Formula	Symmetry	Functional	Remark	Result
monoclinic mercury iron fluoride HgFeF5	C2/c, #15	PBE+U	-	net moment 0.00 μB per formula unit
CaLu3O2N2	P4/mmm	DFT (PBE)	-	magnetic moment 0.00 μB/formula unit
MnNbP2	P-3m1	BLYP	another spin order may be lower	net magnetic moment per formula unit 1.92 μB
Fe4Co4PtNi	Amm2	v2-sregTM	another spin order may be lower	net magnetic moment per formula unit 18.19 μB
trigonal Co3Fe2Pt intermetallic	P3m1, #156	OFR2	another spin order may be lower	net magnetic moment per formula unit 11.02 μB
Sb2Fe2P3Cl3	Pmm2	DFT (PBEsol)	another spin order may be lower	total magnetic moment 4.42 μB per formula unit
tetragonal plutonium tin oxide PuSnO	P4/nmm, #129	r2SCAN meta-GGA	-	net moment per formula unit 4.91 μB
cubic Zn3As2Se6	I-43m, #217	r2SCAN meta-GGA	-	total spin moment 0.00 μB/formula unit
ThCo2Ni3	P6/mmm	r2SCAN meta-GGA	-	total magnetic moment per formula unit 0.00 μB
SrAg11	I41/amd	r2SCAN meta-GGA	-	magnetic moment 0.00 μB/formula unit
tetragonal manganese titanium silicide Mn2TiSi	P4/mmm, #123	r2SCAN meta-GGA	-	magnetic moment per formula unit 3.15 μB
monoclinic bismuth cobaltate	P2_1/c, #14	r2SCAN+U	-	magnetic moment 1.34 μB per formula unit
CuInSnS4	Imma	r2SCAN meta-GGA	-	net moment per formula unit 0.00 μB
rhombohedral lithium molybdenum oxide LiMoO2	R-3m, #166	r2SCAN+U	-	net moment 0.00 μB/formula unit
hexagonal manganese iridium boride MnIrB	P-62m, #189	r2SCAN meta-GGA	-	net magnetic moment 0.00 μB per formula unit
NaAlSiO4	Pc	r2SCAN+rVV10	-	total magnetic moment 0.00 μB per formula unit
RbYO2	R-3m	r2SCAN+rVV10	-	total spin moment per formula unit 0.00 μB
orthorhombic Cs2BaCdBi2 intermetallic	Pmc2_1, #26	r2SCAN+rVV10	-	magnetic moment 0.00 μB/formula unit
rhombohedral Re2SSeTe2	R3m, #160	r2SCAN+rVV10	another spin order may be lower	total spin moment per formula unit 1.85 μB
CeAl2AmO6	Imm2	r2SCAN+U	-	total spin moment 7.0 μB per formula unit
monoclinic praseodymium europium titanium oxide PrEuTiO4	P2_1/c, #14	r2SCAN+U	4f moments left out	total magnetic moment 0.00 μB per formula unit
hexagonal rubidium nickel iodide RbNiI3	P6_3/mmc, #194	DFT (PBE)	other calculations of this phase find no net moment	magnetic moment 2.0 μB/formula unit
trigonal silver antimonide Ag11Sb	P-3m1, #164	r2SCAN meta-GGA	-	total spin moment 0.00 μB per formula unit
CrBi3As	P21	r2SCAN+rVV10	-	net magnetic moment per formula unit 0.01 μB